monoclinic BaSr<sub>5</sub>Te<sub>6</sub> (No. 12) by r2SCAN+rVV10 → electric field gradient (EFG) V<sub>zz</sub> at barium nuclei 0.22 ×10²¹ V/m², quadrupole asymmetry parameter for barium 0.61, absolute value of the nuclear quadrupole coupling constant of barium 1.28 MHz, highest nuclear quadrupole resonance frequency of barium 0.680 MHz
orthorhombic CeRhAs (No. 62) by DFT (r2SCAN) → formation energy relative to the convex hull 0.0 meV/atom, atomisation energy per atom 5.35 eV/atom, D<sub>calc</sub> 8.69 g cm⁻³
monoclinic GePN<sub>3</sub> (No. 4) by DFT (r2SCAN) → B/G ratio 1.28, longitudinal wave speed c<sub>L</sub> 7.81 km/s, transverse acoustic velocity 4.83 km/s, v<sub>m</sub> 5.33 km/s, characteristic Debye temperature Θ 694 K, κ<sub>min</sub> 1.9 W/m·K
tetragonal La<sub>2</sub>Pt<sub>3</sub>AlGe<sub>4</sub> (No. 115) by DFT (r2SCAN) → unscreened free-carrier plasma energy ħω_p 4.48 eV, lowest principal unscreened plasma frequency 3.01 eV, lowest plasmon frequency 14.63 eV, absorptance averaged over the solar spectrum in the opaque limit 46 %, light transmittance τ<sub>v</sub> of a 10 nm layer 28 %, hyperbolic bandwidth 0.00 eV
CaNbSi2O7 (C2) by r2SCAN and HSE06 → elastic modulus c<sub>11</sub> 297 GPa, elastic modulus c<sub>12</sub> 104 GPa, elastic modulus c<sub>13</sub> 116 GPa, elastic modulus c<sub>22</sub> 204 GPa, elastic modulus c<sub>23</sub> 134 GPa, elastic modulus c<sub>33</sub> 195 GPa
tetragonal K<sub>2</sub>CdSnS<sub>4</sub> (No. 121), under 6 GPa by HSE06+BSE → n<sub>BSE</sub>(589 nm) 2.543
Cd<sub>0.375</sub>Zn<sub>0.625</sub>GeAs<sub>2</sub> (No. 122), random solid solution by hybrid DFT (HSE06) → calculated bowing parameter b of the energy gap 0.19 eV
triclinic Tl<sub>2</sub>MnF<sub>8</sub> (No. 2) by r2SCAN+U → Mn–F nearest-neighbor distance 2.01 angstrom, Tl–F nearest-neighbor distance 2.12 angstrom
monoclinic C<sub>8</sub>H<sub>2</sub>Cl<sub>4</sub>O<sub>4</sub> (No. 12), under 4.5 GPa by PET-MAD-S 1.6+D3(BJ) (machine-learned potential) → V/N 11.9 Å^3/atom
SrCaCoN2 (C2/m) by DFT (r2SCAN) → Co 3d orbital occupancy per atom 7.4, barycentre of the filled part of the Co 3d band referenced to the valence band edge E<sub>v</sub> -2.74 eV, N 2p orbital occupancy per atom 4.6, barycentre of the filled part of the N 2p band referenced to the valence band edge E<sub>v</sub> -3.12 eV
trigonal MgCoF<sub>6</sub> (No. 163) by r2SCAN+U → elastic modulus c<sub>11</sub> 85.4 GPa, elastic modulus c<sub>12</sub> 21.7 GPa, elastic modulus c<sub>13</sub> 31.8 GPa, elastic modulus c<sub>33</sub> 128 GPa, elastic modulus c<sub>44</sub> 50.5 GPa, elastic modulus c<sub>15</sub> -8.8 GPa
O (P42/mnm) by HISS → calculated band gap 5.29 eV